DFT results

* FeNiRh6 [P4/mmm]: r2SCAN meta-GGA plasma energy 6.07 eV, Fermi velocity v_F (rms) 4.36 ×10⁵ m/s, ρλ 6.49 ×10⁻¹⁶ Ω m², lowest Drude plasma frequency 5.82 eV, maximum plasma energy ħω_p 6.19 eV, resistivity × MFP along the best axis 6.34 ×10⁻¹⁶ Ω m²